DFT results

monoclinic Li₂LuBiTe₄ (P2/m) was studied in PET-OMAD-S (machine-learned potential), where its unit cell volume (Z = 1) equals 221.2 Å³ and its volume per atom equals 27.65 Å³.

Within r²SCAN, orthorhombic Fe₂O₃ (Cmcm) is found to have a unit cell volume of 831.0 Å³ and a number of formula units Z of 12.

trigonal Hf₂NbN₃ (P3̄m1) was studied in GGA-PBEsol, where its unit cell volume equals 66.69 Å³, its number of atoms in the cell equals 6 and its volume per atom equals 11.11 Å³.

Within PET-OMAD-S (machine-learned potential), tetragonal Sc₆OsRu₃Au₂ (I4mm) is found to have a unit cell volume of 402.9 Å³, a number of formula units Z of 2 and a volume per atom of 16.79 Å³.

Within HSE, trigonal ScBN₂ (P3m1) is found to have a unit cell volume (4 atoms) of 40.58 Å³ and a volume per atom of 10.14 Å³.

tetragonal CuZnO₂ (P4̄m2) was studied in PET-OMat-S (machine-learned potential), where its unit cell volume (8 atoms) equals 96.04 Å³.

monoclinic FePtCl₆ (C2/c) was studied in r2SCAN+U+rVV10, where its unit cell volume equals 737.6 Å³ and its number of atoms in the cell equals 32.

Within HSE, tetragonal ZrAgGe₂ (P4/nmm) is found to have a unit cell volume of 143.8 Å³ and a number of formula units Z of 2.

Within GGA-PBE, BaMnAsBi (I4/mmm) is found to have a unit cell volume of 462.5 Å³ and a number of formula units Z of 4.

rhombohedral Ba₃Al₄O₉ (R3̄m) was studied in GGA-PBEsol, where its unit cell volume (hexagonal axes, 48 atoms) equals 562.1 Å³.

β-SrAl₂O₄ (P6₃) was studied in r²SCAN, where its unit cell volume (42 atoms) equals 577.1 Å³.

SrPtZn (P63/mmc) was studied in PET-OMat-S (machine-learned potential), where its unit cell volume equals 145.6 Å³ and its number of formula units Z equals 2.

cubic BaFCl (F4̄3m) was studied in PET-MAD-S 1.6 (machine-learned potential), where its unit cell volume equals 326.5 Å³ and its number of atoms in the cell equals 12.

ScP (Pm-3m) was studied in GGA-PBEsol, where its unit cell volume equals 33.84 Å³ and its number of atoms in the cell equals 2.

GaGe (Cmc21) was studied in r²SCAN, where its unit cell volume equals 170.3 Å³ and its number of formula units Z equals 4.

Within r2SCAN+rVV10, orthorhombic NbBi (Pmma) is found to have a unit cell volume of 201.7 Å³ and a number of atoms in the cell of 8.

trigonal WNbSeTe₃ (P3m1) was studied in r2SCAN+rVV10, where its unit cell volume equals 302.0 Å³, its number of formula units Z equals 2 and its volume per atom equals 25.16 Å³.

trigonal Cd₂Hg₂SSe₃ (P3m1) was studied in Stillinger-Weber (force field), where its unit cell volume (8 atoms) equals 217.3 Å³ and its volume per atom equals 27.16 Å³.

Within HSE12s, tetragonal Rh₂PdZn₃ (P4/mmm) is found to have a unit cell volume of 81.55 Å³ and a number of formula units Z of 1.

Within r²SCAN, MgPd4Sn3 (I4/mmm) is found to have a unit cell volume of 281.3 Å³ and a number of formula units Z of 2.

Within r2SCAN+rVV10, orthorhombic Li₂WO₄·H₂O (Pna2₁) is found to have a unit cell volume of 496.4 Å³ and a number of formula units Z of 4.

Within r2SCAN+U, Rb2ScPu3O12 (C2/m) is found to have a unit cell volume (36 atoms) of 641.2 Å³ and a volume per atom of 17.81 Å³.

orthorhombic InAlAsSb (Pmm2) was studied in PBE+D3(BJ), where its unit cell volume (4 atoms) equals 115.1 Å³.

Within r2SCAN+rVV10, monoclinic CuHfSnO₅ (P2₁) is found to have a unit cell volume (Z = 4) of 375.0 Å³.